Ta2Pb2CGe3 (#25) / HSE06 / formation energy: 0.64 eV per atom
Li2Ba2CeS5 (C2/m) / r2SCAN+SOC / valence spin splitting: 0.00 meV / valence spin splitting coefficient α: 0.00 eV Å / conduction spin splitting: 0.00 meV / conduction spin splitting coefficient α: 0.00 eV Å
TiGe7O16 (Cmmm) / HSE06 / calculated band gap: 3.85 eV
GeSb4S7 (P21/m), Sb vacancy, site 2e at 0.85 0.25 0.45, in the growth that favours it most / r2SCAN+rVV10 with HSE06 band edges (remark: further charges may be stable) / formation energy with Fermi level at valence band top (charge +1): 1.42 eV / formation energy with Fermi level at valence band top (charge -1): 2.46 eV / formation energy with Fermi level at valence band top (charge -3): 3.54 eV
C6H12N2O6P2Zn2 (#14) / r2SCAN+rVV10 / quadrupole coupling size (Zn): 15.0 MHz / highest NQR line (Zn): 4.17 MHz / field gradient Vzz (P): -0.85 ×10²¹ V/m² / field gradient's asymmetry (P): 0.49
cubic Laves phase HfCr2 / r²SCAN / field gradient Vzz (Hf): 4.69 ×10²¹ V/m² / field gradient's asymmetry (Hf): 0.78 / quadrupole coupling size (Hf): 383 MHz / highest NQR line (Hf): 76.6 MHz / field gradient Vzz (Cr): -1.51 ×10²¹ V/m² / field gradient's asymmetry (Cr): 0.83
indium sulfide (#167), point defect S_i, in the growth that favours it most / r2SCAN with HSE06 band edges (remark: further charges may be stable) / formation energy with Fermi level at valence band top (charge +4): -1.57 eV / formation energy with Fermi level at valence band top (charge +3): -1.00 eV / formation energy with Fermi level at valence band top (charge +2): -0.39 eV / formation energy with Fermi level at valence band top (charge +1): 0.77 eV / formation energy with Fermi level at valence band top (charge 0): 1.74 eV
TiCu4Al (#65) / HSEsol / calculated band gap: 0.00 eV
BaIrGe (#198) / r²SCAN / quadrupole coupling size (Ge): 59.0 MHz / highest NQR line (Ge): 9.83 MHz
Hf6RuIn2 (P-62m) / r²SCAN / interband ε2 (3 eV): 14 / interband ε2 (5 eV): 9.0
Sr3V2H2O5 (#71), at 300 K / r²SCAN / frequency below which heat is carried (50%): 69 cm-1 / frequency below which heat is carried (90%): 285 cm-1
C16H12Cl2N2S3 (#15) / r2SCAN+rVV10 / volume: 11.8 Å³ per atom